Simulation summary

InB₂N₂P (space group P3m1) | MACE-MPA-0 (machine-learned potential) (remark: doubtful: it relaxed to a cell whose proportions differ from the given one's by over 8%) | unit cell volume (6 atoms) 64.00 Å³
In₂TeS₄ (space group C2/m) | DFT-LDA | unit cell volume (Z = 2) 335.7 Å³ | volume per atom 23.98 Å³
MgHgCd2S4 (space group I-42m) | DFT (r2SCAN) | unit cell volume 395.8 Å³ | number of formula units Z 2
SnFeMn (space group Pnma) | DFT (PBEsol) | unit cell volume (12 atoms) 173.9 Å³